With MACE-MPA-0 (machine-learned potential), we obtain for B2 AlRu (Pm-3m) a unit cell volume of 27.25 Å³ and a number of atoms in the cell of 2. With PBEsol, we obtain for Ta₅VCo₁₀ (No. 71) a unit cell volume (32 atoms) of 398.0 Å³ and a volume per atom of 12.44 Å³. Calculations on BaAlInPo₄ (No. 23) with PBEsol yield a unit cell volume of 521.2 Å³, a number of atoms in the cell of 14 and a volume per atom of 37.23 Å³. Calculations on Zr₅Ta (No. 189) with SevenNet-0 (machine-learned potential) yield a unit cell volume of 135.0 Å³ and a number of formula units Z of 1. Calculations on YZn₂ (No. 189) with PBEsol yield a unit cell volume of 170.5 Å³ and a number of atoms in the cell of 9. Calculations on Pt₂Zn₃ (No. 194) with PBEsol yield a unit cell volume of 167.6 Å³, a number of formula units Z of 2 and a volume per atom of 16.76 Å³. With PET-OMat-S (machine-learned potential), we obtain for Li₈Hg (No. 139) a unit cell volume of 337.3 Å³ and a number of formula units Z of 2. With PET-MAD-S 1.6 (machine-learned potential), we obtain for ZnGePAs (No. 160) a unit cell volume (hexagonal axes, Z = 3) of 258.0 Å³ and a volume per atom of 21.50 Å³. Calculations on NaCoRuCl₆ (No. 149) with r2SCAN+U+rVV10 yield a unit cell volume (9 atoms) of 198.0 Å³. Calculations on FeZrBr₆ (No. 15) with r2SCAN+U+rVV10 yield a unit cell volume of 939.5 Å³ and a number of formula units Z of 4. Calculations on BaBrI (P-62m) with r2SCAN-L yield a unit cell volume of 334.7 Å³ and a number of formula units Z of 3. Calculations on Cu₂Al (No. 129) with HSE06 yield a unit cell volume of 82.15 Å³ and a number of formula units Z of 2. With PET-MAD-S 1.6 (machine-learned potential), we obtain for CaIn₂Bi (No. 123) a unit cell volume (4 atoms) of 112.1 Å³. With rev-vdW-DF2, we obtain for ErAG (Er₃Al₅O₁₂) a unit cell volume (160 atoms) of 1722 Å³. Calculations on NaLiNbSe2 (P3m1) with PBE+D3(BJ) yield a unit cell volume (5 atoms) of 103.8 Å³ and a volume per atom of 20.76 Å³. Calculations on Lu₄S (No. 166) with HSEsol yield a unit cell volume (hexagonal axes) of 390.8 Å³ and a number of atoms in the cell of 15. Calculations on Ni2In-type MnFeGe (No. 194) with MACE-MPA-0 (machine-learned potential) yield a unit cell volume of 74.81 Å³, a number of atoms in the cell of 6 and a volume per atom of 12.47 Å³. With OFR2, we obtain for Sr4Se3S (Pm-3m) a unit cell volume (8 atoms) of 232.7 Å³. Calculations on Au2S (Pn-3m) with r2SCAN+rVV10 yield a unit cell volume (6 atoms) of 144.7 Å³ and a volume per atom of 24.11 Å³. With r²SCAN, we obtain for In4Al2SbAs5 (P3m1) a unit cell volume of 331.3 Å³, a number of formula units Z of 1 and a volume per atom of 27.61 Å³. With vdW-DF, we obtain for Ti₂PdZn (No. 123) a unit cell volume (Z = 1) of 65.25 Å³. With r2SCAN+rVV10, we obtain for Cs₂Zn₅O₆ (No. 22) a unit cell volume of 942.8 Å³, a number of atoms in the cell of 52 and a volume per atom of 18.13 Å³. Calculations on Nb4Pd4Si3Ge (Pm) with r²SCAN yield a unit cell volume of 183.2 Å³ and a number of formula units Z of 1. Calculations on Sc₄SnBiTe₂ (No. 10) with r2SCAN+rVV10 yield a unit cell volume (Z = 1) of 205.7 Å³. Calculations on KLaSiSe₄ (No. 4) with r2SCAN+rVV10 yield a unit cell volume of 402.5 Å³ and a number of formula units Z of 2. Calculations on inverse trirutile Cr₂WO₆ (No. 136) with r2SCANh yield a unit cell volume of 185.2 Å³, a number of formula units Z of 2 and a volume per atom of 10.29 Å³. Calculations on Cs₂Sr₂BiAsO₆ (No. 4) with r²SCAN yield a unit cell volume of 559.2 Å³ and a number of formula units Z of 2. With r²SCAN, we obtain for Sr2TiPt4Ga3 (P-4m2) a unit cell volume (10 atoms) of 196.6 Å³. Calculations on La₂NiIrB₂ (No. 4) with PBEsol yield a unit cell volume (12 atoms) of 212.0 Å³. With PBEsol, we obtain for Cr₃NbHf₂N₆ (No. 156) a unit cell volume of 117.7 Å³ and a number of atoms in the cell of 12. Calculations on Zn₄SiPo₆ (No. 21) with r2SCAN+rVV10 yield a unit cell volume of 701.8 Å³, a number of formula units Z of 2 and a volume per atom of 31.90 Å³. With r²SCAN, we obtain for Ni4N (Pm-3m) a unit cell volume of 50.28 Å³ and a number of formula units Z of 1.